Simulation summary

| Formula | Theory | Remark | n-type SBH [eV] | p-type SBH [eV] |
|---|---|---|---|---|
| monoclinic MoTe2(001) contact on SrTiO3(110) | r2SCAN+rVV10 with HSE06 band edges | this method failed a lab check: a barrier's change between two metals on one substrate | 0.78 | 2.55 |
| Al(100) contact on WO3(001) | r2SCAN+rVV10 with HSE06 band edges | this method failed a lab check: a barrier's change between two metals on one substrate | -0.86 | 2.52 |